First-principles data

At the HSE level, a neutral missing S atom in orthorhombic NiO₄S [Cmcm] (48 atoms per supercell) (remark: not the ground state) shows a calculated widest gap near the Fermi level of 3.289 eV, a calculated gap between filled and empty levels of 3.289 eV, a net spin moment of the cell of 18 μB and a largest spin moment on one atom of 1.786 μB.
At the HSE12 level, B substituting for Ga (site 4 of 5) in rhombohedral Al₃Ga₅N₈ [R3m] (20% B doping) shows a calculated widest gap near the Fermi level of 3.959 eV and a calculated gap between filled and empty levels of 3.959 eV.
At the HSE level, H substituting for O (next to 1 Ge and 2 Si) in orthorhombic GeO₄Si [Cmmm] (1 out of 16) shows a calculated widest gap near the Fermi level of 4.133 eV and a calculated gap between filled and empty levels of 0.000 eV.
According to DD-PBE0, monoclinic Al₃GaMg₂O₈ [Cm] has a calculated widest gap near the Fermi level of 7.429 eV and a calculated gap between filled and empty levels of 7.429 eV.
At the HSE level, S substituting for O in cubic F₆Ni₃O₆Sb₄ [I4̄3m] (1 out of 12) (remark: not the ground state) shows a calculated widest gap near the Fermi level of 3.422 eV, a calculated gap between filled and empty levels of 3.422 eV, a net spin moment of the cell of 12 μB and a largest spin moment on one atom of 1.805 μB.
According to r2SCAN0, a neutral missing Mo atom (next to 2 S, 1 Se and 3 Te) in triclinic Mo₄S₂Se₃Te₃ [P1] (24 atoms per supercell) (remark: doubtful) has a calculated widest gap near the Fermi level of 1.016 eV and a calculated gap between filled and empty levels of 1.016 eV.
At the SCAN+rVV10 level, Ga substituting for Si (site 2 of 4) in monoclinic C₂Ge₅Si₇ [C2] (3.57% Ga doping) shows a calculated widest gap near the Fermi level of 0.596 eV and a calculated gap between filled and empty levels of 0.000 eV.
At the r²SCAN level, S substituting for O (site 3 of 7) in monoclinic GeO₁₀Si₄ [Cm] (1 out of 20) shows a calculated widest gap near the Fermi level of 4.772 eV and a calculated gap between filled and empty levels of 4.772 eV.